With r2SCAN, we obtain for In₆Ga₃Sn [R32, #155] a ħω_p of 6.54 eV, a v_F,rms of 10.2 ×10⁵ m/s, a ρλ of 12.5 ×10⁻¹⁶ Ω m², a minimum plasma energy ħω_p of 5.69 eV, an ω_p,max of 6.92 eV and an electrical resistivity times electron mean free path (ρ·λ) for transport along the best axis of 11.5 ×10⁻¹⁶ Ω m². With r2SCAN, we obtain for LaInSnGe [Pmmm, #47] a ħω_p of 6.63 eV, a v_F,rms of 9.49 ×10⁵ m/s, a ρλ of 11.4 ×10⁻¹⁶ Ω m², a minimum plasma energy ħω_p of 6.25 eV, an ω_p,max of 6.85 eV and an electrical resistivity times electron mean free path (ρ·λ) for transport along the best axis of 10.7 ×10⁻¹⁶ Ω m². Calculations on NbCoP₂ [Pnma, #62] with r2SCAN yield a ħω_p of 3.09 eV, a v_F,rms of 3.29 ×10⁵ m/s, a ρλ of 18.1 ×10⁻¹⁶ Ω m², a minimum plasma energy ħω_p of 2.24 eV, an ω_p,max of 3.70 eV and an electrical resistivity times electron mean free path (ρ·λ) for transport along the best axis of 12.8 ×10⁻¹⁶ Ω m². Calculations on CrMn₆SnN₂ [P4/mmm, #123] with r2SCAN yield a ħω_p of 2.91 eV, a v_F,rms of 3.12 ×10⁵ m/s, a ρλ of 19.7 ×10⁻¹⁶ Ω m², a minimum plasma energy ħω_p of 2.44 eV, an ω_p,max of 3.12 eV and an electrical resistivity times electron mean free path (ρ·λ) for transport along the best axis of 17.8 ×10⁻¹⁶ Ω m². Calculations on CaMg₆Al [Amm2, #38] with r2SCAN yield a ħω_p of 4.98 eV, a v_F,rms of 7.23 ×10⁵ m/s, a ρλ of 15.2 ×10⁻¹⁶ Ω m², a minimum plasma energy ħω_p of 4.62 eV, an ω_p,max of 5.58 eV and an electrical resistivity times electron mean free path (ρ·λ) for transport along the best axis of 12.9 ×10⁻¹⁶ Ω m². With r2SCAN, we obtain for LaRhZn [C2/m, #12] a ħω_p of 4.15 eV, a v_F,rms of 4.97 ×10⁵ m/s, a ρλ of 15.1 ×10⁻¹⁶ Ω m², a minimum plasma energy ħω_p of 3.55 eV, an ω_p,max of 4.91 eV and an electrical resistivity times electron mean free path (ρ·λ) for transport along the best axis of 11.2 ×10⁻¹⁶ Ω m². With r2SCAN, we obtain for CaNiPt₃B [Cmmm, #65] a ħω_p of 2.90 eV, a v_F,rms of 3.23 ×10⁵ m/s, a ρλ of 22.1 ×10⁻¹⁶ Ω m², a minimum plasma energy ħω_p of 2.76 eV, an ω_p,max of 3.03 eV and an electrical resistivity times electron mean free path (ρ·λ) for transport along the best axis of 19.7 ×10⁻¹⁶ Ω m². With r2SCAN, we obtain for PtSiBi [C2/m, #12] a ħω_p of 4.80 eV, a v_F,rms of 7.89 ×10⁵ m/s, a ρλ of 17.6 ×10⁻¹⁶ Ω m², a minimum plasma energy ħω_p of 4.11 eV, an ω_p,max of 5.76 eV and an electrical resistivity times electron mean free path (ρ·λ) for transport along the best axis of 12.1 ×10⁻¹⁶ Ω m². Calculations on CoMnN₂ [I4̄2d, #122] with r2SCAN yield a ħω_p of 1.87 eV, a v_F,rms of 2.35 ×10⁵ m/s, a ρλ of 37.4 ×10⁻¹⁶ Ω m², a minimum plasma energy ħω_p of 1.84 eV, an ω_p,max of 1.92 eV and an electrical resistivity times electron mean free path (ρ·λ) for transport along the best axis of 36.3 ×10⁻¹⁶ Ω m². With r2SCAN, we obtain for YMgSn [I4/mmm, #139] a ħω_p of 2.95 eV, a v_F,rms of 5.07 ×10⁵ m/s, a ρλ of 29.9 ×10⁻¹⁶ Ω m², a minimum plasma energy ħω_p of 2.05 eV, an ω_p,max of 3.31 eV and an electrical resistivity times electron mean free path (ρ·λ) for transport along the best axis of 24.2 ×10⁻¹⁶ Ω m². Calculations on YIn2Al [P4/mmm] with r2SCAN yield a ħω_p of 6.30 eV, a v_F,rms of 8.74 ×10⁵ m/s, a ρλ of 11.9 ×10⁻¹⁶ Ω m², a minimum plasma energy ħω_p of 5.96 eV, an ω_p,max of 6.46 eV and an electrical resistivity times electron mean free path (ρ·λ) for transport along the best axis of 11.3 ×10⁻¹⁶ Ω m². With r2SCAN, we obtain for TaVMo₆ [P4/mmm, #123] a ħω_p of 6.91 eV, a v_F,rms of 7.56 ×10⁵ m/s, a ρλ of 8.49 ×10⁻¹⁶ Ω m², a minimum plasma energy ħω_p of 6.82 eV, an ω_p,max of 7.07 eV and an electrical resistivity times electron mean free path (ρ·λ) for transport along the best axis of 8.18 ×10⁻¹⁶ Ω m².